Q: What does r²SCAN give for β1-NiZn (P4/mmm)?
A: The phonon free energy at 50 K is 34 meV/atom, the phonon free energy at 100 K is 31 meV/atom, the phonon free energy at 200 K is 15 meV/atom, the phonon free energy at 298 K is -11 meV/atom, the phonon free energy at 600 K is -135 meV/atom and the phonon free energy at 1000 K is -359 meV/atom.

Q: What does r2SCAN+rVV10 give for La8Bi5Te (I-4)?
A: The electronic density of states at the Fermi level N(E_F) is 0.97 per eV per atom.

Task: estimate the r²SCAN result for CuNi2Co3S8 (#160).
Answer: shear modulus 50.1 GPa, elastic modulus 131 GPa, Poisson's coefficient ν 0.30, mass density 4.93 g/cc, bulk modulus 111 GPa and elastic anisotropy (universal index) 0.00

Task: estimate the HSE result for Ra2Al2O5 (#46).
Answer: theoretical minimum direct energy gap 3.99 eV, theoretical E_g^SOC 3.87 eV and theoretical lowest direct bandgap including spin-orbit interaction 3.87 eV